Mg2AsN3 (Cmc21) / r²SCAN / electron–LO-phonon coupling constant α_e 0.746 / electron polaron binding energy E_p 67 meV / conduction-band polaron mass 0.34 mₑ / Fröhlich coupling constant α for holes 1.73 / hole polaron binding energy 159 meV / polaron-renormalized hole effective mass 2.3 mₑ